{"formula": "monoclinic C2H2F3KO4S", "sg": "P21/c", "case": "(101) facet, F (out of KHSF) termination above C (out of COF), a half layer of F, OF (out of COF), H, C, 2 O, O, KHSF, KHS (out of KHSF) and O, from the bulk band edges", "xc": "r2SCAN+rVV10", "surface electron affinity [eV]": 0.98}